Ca in 900 nm of Ga21In15N36, doped to 3e16 cm⁻³ by VASP (PBE+U) -> level above the valence edge 0.4558 eV, log10 of the dark current -25.6 A/cm²
Zn–As in Ga30In6N36 by VASP (PBE+U) -> level above the valence edge 0.7849 eV, log10 of the hole capture coefficient -10.4 cm³/s, DLTS peak temperature 443 K, radiative electron capture coefficient 0.693 10⁻¹³ cm³/s
Sr in a 400 nm thick Ga18In18N36 layer doped to 3 × 10¹⁶ cm⁻³ by VASP (PBE+U) -> level above the valence edge 0.7751 eV, open-circuit voltage 1.10 V, log10 of the dark current -13.0 A/cm²
Sr impurity in Ga32In4N36 by HSE06 with charge correction, and PBE+U band edges corrected to HSE06 -> level above the valence edge 0.9906 eV
Na–O complex in GaN by VASP (PBE+U) -> level above the valence edge 1.147 eV, DLTS peak temperature 550 K, luminescence energy 1.73 eV, radiative electron capture coefficient 0.145 10⁻¹³ cm³/s
C–Si in Ga32In4N36 by VASP (PBE+U) -> level above the valence edge 0.2338 eV, barrier to hole capture 0.0101 eV, DLTS peak temperature 112 K, radiative electron capture coefficient 3.39 10⁻¹³ cm³/s
Ba–S complex in Al15Ga21N36 by HSE06 with charge correction, and PBE+U band edges corrected to HSE06 -> level above the valence edge 1.486 eV, luminescence energy 2.04 eV
C impurity in Al10Ga26N36 by VASP (PBE+U) -> level above the valence edge 1.075 eV, barrier to hole capture 0.267 eV, log10 of the hole capture coefficient -7.46 cm³/s, DLTS peak temperature 498 K